Task: estimate the r²SCAN+U result for iron pyroborate in P1.
Answer: Neel temperature 25 K, mean field temperature 38 K, Curie Weiss temperature 4.1 K, magnon bandwidth 7.3 meV, fastest magnon speed 1.4 km/s and slowest magnon speed 0.63 km/s

Q: What does r²SCAN+U give for NaMo2(PO4)3 in C2?
A: The Neel temperature is 21 K, the mean field temperature is 43 K, the Curie Weiss temperature is 6.5 K, the magnon bandwidth is 14 meV, the fastest magnon speed is 3.0 km/s and the slowest magnon speed is 1.3 km/s.

Q: What does r²SCAN give for Gd2ZrO5 in Cmcm?
A: The Neel temperature is 3.9 K, the mean field temperature is 12 K and the Curie Weiss temperature is -16 K.

Task: estimate the r²SCAN result for Gd(SeO4)F in Pnma.
Answer: Neel temperature 0.71 K, mean field temperature 1.4 K, Curie Weiss temperature -0.85 K, magnon bandwidth 0.13 meV, fastest magnon speed 0.054 km/s and slowest magnon speed 0.02 km/s

Q: What does r²SCAN give for SrIr3Cu2 in P6/mmm?
A: The Neel temperature is 250 K, the mean field temperature is 329 K, the Curie Weiss temperature is 235 K, the magnon bandwidth is 561 meV and the fastest magnon speed is 61 km/s.

Q: What does r²SCAN+U+rVV10 give for YFe2Br8 in Cm?
A: The Neel temperature is 24 K, the mean field temperature is 35 K, the Curie Weiss temperature is -23 K, the magnon bandwidth is 5.2 meV, the fastest magnon speed is 2.3 km/s and the slowest magnon speed is 1.3 km/s.

Q: What does r²SCAN+U give for MnPt3O6 in Cmmm?
A: The Neel temperature is 26 K, the mean field temperature is 47 K, the Curie Weiss temperature is -55 K, the magnon bandwidth is 4.9 meV, the fastest magnon speed is 2.0 km/s and the slowest magnon speed is 1.3 km/s.

Task: estimate the r²SCAN result for K3PbIrO6 in R-3c.
Answer: Neel temperature 64 K, mean field temperature 175 K, Curie Weiss temperature -173 K, magnon bandwidth 48 meV, fastest magnon speed 41 km/s and slowest magnon speed 8.3 km/s

Task: estimate the r²SCAN result for V2CrGe in P42/mmc (remark: The state that began with all its spins parallel has lost its moments, and lies 51 meV per spin above this order in r2SCAN, which is far less than parallel spins do in the model. So its spins don't follow the model, and none of these values can be relied on).
Answer: Neel temperature 678 K, mean field temperature 1390 K, Curie Weiss temperature -744 K, magnon bandwidth 433 meV, fastest magnon speed 160 km/s and slowest magnon speed 77 km/s

Q: What does r²SCAN+rVV10 give for C8H9F8N4NiP in C2/c?
A: The Neel temperature is 9.9 K, the mean field temperature is 14 K, the Curie Weiss temperature is -14 K, the magnon bandwidth is 3.7 meV, the fastest magnon speed is 2.5 km/s and the slowest magnon speed is 1.4 km/s.

Task: estimate the r²SCAN+U result for VOF2 in Cc.
Answer: Neel temperature 14 K, mean field temperature 24 K, Curie Weiss temperature -18 K, magnon bandwidth 14 meV, fastest magnon speed 4.5 km/s and slowest magnon speed 1.5 km/s

Q: What does r²SCAN+U give for NaTiO2 in C2/m?
A: The Neel temperature is 35 K, the mean field temperature is 70 K and the Curie Weiss temperature is -64 K.

Q: What does r²SCAN+U give for LiNiAsO4 in Pnma?
A: The Neel temperature is 32 K, the mean field temperature is 48 K, the Curie Weiss temperature is -60 K, the magnon bandwidth is 15 meV, the fastest magnon speed is 5.3 km/s and the slowest magnon speed is 3.5 km/s.

Task: estimate the r²SCAN+U result for CaFeSi2O6 in C2/c.
Answer: Neel temperature 19 K, mean field temperature 39 K, Curie Weiss temperature 26 K, magnon bandwidth 9.1 meV, fastest magnon speed 0.78 km/s and slowest magnon speed 0.55 km/s
Measurements on it find a Néel temperature of 38 K (hedenbergite, pyroxene) and a Curie-Weiss temperature of 35 K (hedenbergite, monoclinic pyroxene, magnetic susceptibility).

Q: What does r²SCAN+U give for FeSc2SnO6 in P1?
A: The Neel temperature is 3.3 K, the mean field temperature is 4.9 K, the Curie Weiss temperature is -0.24 K, the magnon bandwidth is 0.87 meV, the fastest magnon speed is 0.31 km/s and the slowest magnon speed is 0.07 km/s.

Task: estimate the r²SCAN+U result for AuCrO2 in R-3m.
Answer: Neel temperature 48 K, mean field temperature 66 K, Curie Weiss temperature 34 K, magnon bandwidth 16 meV, fastest magnon speed 2.5 km/s and slowest magnon speed 1.5 km/s

Task: estimate the r²SCAN result for RbFeTe2 in C2/c.
Answer: Neel temperature 342 K, mean field temperature 1480 K and Curie Weiss temperature -1620 K

Q: What does r²SCAN+rVV10 give for CsGdMgTe3 in Cmcm?
A: The Neel temperature is 3.8 K, the mean field temperature is 9.1 K, the Curie Weiss temperature is -9.1 K, the magnon bandwidth is 0.67 meV and the fastest magnon speed is 0.48 km/s.

Task: estimate the r²SCAN+U result for cobalt sulfate in Pnma.
Answer: Neel temperature 18 K, mean field temperature 23 K, Curie Weiss temperature -26 K, magnon bandwidth 4.2 meV and fastest magnon speed 2.4 km/s
Experiment gives it a Néel temperature of 12 K (β) and a Curie-Weiss temperature of -24 K (β).

Q: What does r²SCAN give for iron(III) iodate in P63?
A: The Neel temperature is 27 K, the mean field temperature is 39 K, the Curie Weiss temperature is -48 K, the magnon bandwidth is 4.5 meV, the fastest magnon speed is 2.6 km/s and the slowest magnon speed is 1.4 km/s.